Within r2SCAN+rVV10, Ag<sub>3</sub>VTe<sub>4</sub> (space group P-43m) is found to have an Ag RMS displacement per axis at 0 K of 0.051 Å, a V RMS displacement per axis at 0 K of 0.045 Å and a Te RMS displacement per axis at 0 K of 0.044 Å. Within r²SCAN, lanthanum oxytelluride (La<sub>2</sub>O<sub>2</sub>Te) (space group I4/mmm) is found to have a La RMS displacement per axis at 0 K of 0.034 Å, an O RMS displacement per axis at 0 K of 0.057 Å and a Te RMS displacement per axis at 0 K of 0.041 Å. Zn2CoWO6 (space group R3) was studied in r2SCAN+U, where its Zn RMS displacement per axis at 0 K equals 0.047 Å, its Co RMS displacement per axis at 0 K equals 0.041 Å, its W RMS displacement per axis at 0 K equals 0.028 Å and its O RMS displacement per axis at 0 K equals 0.056 Å. MgGaAlTe<sub>2</sub>Se<sub>2</sub> (space group P1) was studied in r2SCAN+rVV10, where its Mg RMS displacement per axis at 0 K equals 0.062 Å, its Ga RMS displacement per axis at 0 K equals 0.045 Å, its Al RMS displacement per axis at 0 K equals 0.054 Å, its Te RMS displacement per axis at 0 K equals 0.042 Å and its Se RMS displacement per axis at 0 K equals 0.046 Å. Within r2SCAN+U, La<sub>2</sub>ZnCoO<sub>6</sub> (space group R-3) is found to have a La RMS displacement per axis at 0 K of 0.034 Å, a Zn RMS displacement per axis at 0 K of 0.038 Å, a Co RMS displacement per axis at 0 K of 0.033 Å and an O RMS displacement per axis at 0 K of 0.060 Å. Within r²SCAN, SbO(AsO<sub>4</sub>) (space group P2<sub>1</sub>2<sub>1</sub>2<sub>1</sub>) is found to have a Sb RMS displacement per axis at 0 K of 0.030 Å, an As RMS displacement per axis at 0 K of 0.035 Å and an O RMS displacement per axis at 0 K of 0.058 Å. Within r²SCAN, CaGeSiO<sub>5</sub> (space group C2/c) is found to have a Ca RMS displacement per axis at 0 K of 0.049 Å, a Ge RMS displacement per axis at 0 K of 0.033 Å, a Si RMS displacement per axis at 0 K of 0.038 Å and an O RMS displacement per axis at 0 K of 0.053 Å. Sb<sub>8</sub>Se<sub>9</sub>S<sub>3</sub> (space group P-1) was studied in r2SCAN+rVV10, where its Sb RMS displacement per axis at 0 K equals 0.045 Å, its Se RMS displacement per axis at 0 K equals 0.046 Å and its S RMS displacement per axis at 0 K equals 0.058 Å. La3BeVS7 (space group P63) was studied in r²SCAN, where its La RMS displacement per axis at 0 K equals 0.038 Å, its Be RMS displacement per axis at 0 K equals 0.070 Å, its V RMS displacement per axis at 0 K equals 0.044 Å and its S RMS displacement per axis at 0 K equals 0.052 Å. Within r2SCAN+rVV10, CsCl-type cesium iodide (space group Pm-3m) is found to have a Cs RMS displacement per axis at 0 K of 0.052 Å and an I RMS displacement per axis at 0 K of 0.051 Å. Within r²SCAN, LiCaVO<sub>4</sub> (space group Cmcm) is found to have a Li RMS displacement per axis at 0 K of 0.092 Å, a Ca RMS displacement per axis at 0 K of 0.048 Å, a V RMS displacement per axis at 0 K of 0.039 Å and an O RMS displacement per axis at 0 K of 0.061 Å. Within r²SCAN, monoclinic Ni<sub>4</sub>B<sub>3</sub> is found to have a Ni RMS displacement per axis at 0 K of 0.039 Å and a B RMS displacement per axis at 0 K of 0.058 Å. Within r²SCAN, InGeNbO<sub>6</sub> (space group P4<sub>2</sub>nm) is found to have an In RMS displacement per axis at 0 K of 0.033 Å, a Ge RMS displacement per axis at 0 K of 0.034 Å, a Nb RMS displacement per axis at 0 K of 0.031 Å and an O RMS displacement per axis at 0 K of 0.053 Å. Within r²SCAN, BaAl<sub>2</sub>TeO<sub>6</sub> (space group C2/c) is found to have a Ba RMS displacement per axis at 0 K of 0.036 Å, an Al RMS displacement per axis at 0 K of 0.044 Å, a Te RMS displacement per axis at 0 K of 0.034 Å and an O RMS displacement per axis at 0 K of 0.060 Å. Within r²SCAN, Sr<sub>6</sub>YGa(BO<sub>3</sub>)<sub>6</sub> (space group R-3) is found to have a Sr RMS displacement per axis at 0 K of 0.040 Å, an Y RMS displacement per axis at 0 K of 0.036 Å, a Ga RMS displacement per axis at 0 K of 0.037 Å, a B RMS displacement per axis at 0 K of 0.052 Å and an O RMS displacement per axis at 0 K of 0.059 Å. Within r²SCAN, Y<sub>2</sub>Cu<sub>2</sub>O<sub>2</sub>TeS (space group P4mm) is found to have an Y RMS displacement per axis at 0 K of 0.037 Å, a Cu RMS displacement per axis at 0 K of 0.057 Å, an O RMS displacement per axis at 0 K of 0.054 Å, a Te RMS displacement per axis at 0 K of 0.039 Å and a S RMS displacement per axis at 0 K of 0.053 Å. Within r2SCAN+rVV10, Ba2GeTe2S2 (space group P21/m) is found to have a Ba RMS displacement per axis at 0 K of 0.042 Å, a Ge RMS displacement per axis at 0 K of 0.043 Å, a Te RMS displacement per axis at 0 K of 0.045 Å and a S RMS displacement per axis at 0 K of 0.055 Å. Within r²SCAN, YCr2Al20 (space group Fd-3m) is found to have an Y RMS displacement per axis at 0 K of 0.041 Å, a Cr RMS displacement per axis at 0 K of 0.040 Å and an Al RMS displacement per axis at 0 K of 0.055 Å. Sc<sub>2</sub>CuAl<sub>3</sub> (space group R-3m) was studied in r²SCAN, where its Sc RMS displacement per axis at 0 K equals 0.046 Å, its Cu RMS displacement per axis at 0 K equals 0.046 Å and its Al RMS displacement per axis at 0 K equals 0.051 Å. ScIn(PO<sub>4</sub>)<sub>2</sub> (space group I-4m2) was studied in r²SCAN, where its Sc RMS displacement per axis at 0 K equals 0.040 Å, its In RMS displacement per axis at 0 K equals 0.032 Å, its P RMS displacement per axis at 0 K equals 0.038 Å and its O RMS displacement per axis at 0 K equals 0.055 Å. CrSiAsO (space group Pmc2<sub>1</sub>) was studied in r²SCAN, where its Cr RMS displacement per axis at 0 K equals 0.043 Å, its Si RMS displacement per axis at 0 K equals 0.052 Å, its As RMS displacement per axis at 0 K equals 0.040 Å and its O RMS displacement per axis at 0 K equals 0.057 Å. Within r2SCAN+rVV10, CsHo<sub>2</sub>Ag<sub>3</sub>Te<sub>5</sub> (space group Cmcm) is found to have a Cs RMS displacement per axis at 0 K of 0.048 Å, an Ag RMS displacement per axis at 0 K of 0.051 Å, a Ho RMS displacement per axis at 0 K of 0.039 Å and a Te RMS displacement per axis at 0 K of 0.040 Å. Within r²SCAN, calcite-type aluminum orthoborate (space group R-3c) is found to have an Al RMS displacement per axis at 0 K of 0.042 Å, a B RMS displacement per axis at 0 K of 0.048 Å and an O RMS displacement per axis at 0 K of 0.048 Å. MgTiN<sub>2</sub> (space group Pnma) was studied in r²SCAN, where its Mg RMS displacement per axis at 0 K equals 0.048 Å, its Ti RMS displacement per axis at 0 K equals 0.038 Å and its N RMS displacement per axis at 0 K equals 0.052 Å.